YCuO3 [Pbcm] | r²SCAN | highest LO frequency of the IR-active modes: 711 1/cm
Li2SrSnS4 [I-42m] | r²SCAN | highest LO frequency of the IR-active modes: 425 1/cm
BaAl2O(BO3)2 [R32] | r²SCAN | highest LO frequency of the IR-active modes: 1407 1/cm
In2HfF6 [P-3m1] | r2SCAN and r2SCAN+rVV10 (remark: has imaginary modes) | highest LO frequency of the IR-active modes: 601 1/cm
LuCu2O4 [I41/a] | r2SCAN and HSE06 | highest LO frequency of the IR-active modes: 649 1/cm
Fe2O2(TeO3) [P21/c] | r2SCAN+U and HSE06 | highest LO frequency of the IR-active modes: 789 1/cm
NaNiAsO4 [R-3] | r2SCAN+U and HSE06 | highest LO frequency of the IR-active modes: 960 1/cm
BeP2N4 [R-3] | r²SCAN | highest LO frequency of the IR-active modes: 1244 1/cm
La2MnGaO6 [P21/c] | r2SCAN+U and HSE06 | highest LO frequency of the IR-active modes: 695 1/cm
Y4O(NO3)(OH)9 [P21] | r²SCAN | highest LO frequency of the IR-active modes: 3834 1/cm
Ni(N2H4)3(NO3)2 [P-3c1] | r2SCAN+rVV10 and HSE06 | highest LO frequency of the IR-active modes: 3452 1/cm
Ru2HfSi [Fm-3m] | r²SCAN | highest LO frequency of the IR-active modes: 310 1/cm
K2PdCl4 [P4/mmm] | r2SCAN and r2SCAN+rVV10 | highest LO frequency of the IR-active modes: 338 1/cm
o-HfO2 [Pca21] | r²SCAN | highest LO frequency of the IR-active modes: 789 1/cm
ordered In0.75Al0.25Sb [P-43m] | r2SCAN and r2SCAN+rVV10 | highest LO frequency of the IR-active modes: 300 1/cm
Zn3In2Te6 [R3] | r2SCAN and r2SCAN+rVV10 | highest LO frequency of the IR-active modes: 206 1/cm